DFT results

- Ga2AlVO6 in C2/c: r2SCAN+U stiffness matrix element C46 17.4 GPa
- Na2CrSbTe4 in P2/m: r2SCAN+rVV10 shifted to the HSE06 gap refractive index at 589 nm nearly normal to the ab plane 3.71, n(589 nm) at 4° from the a axis 5.17, refractive index at 589 nm for light polarized along b 5.10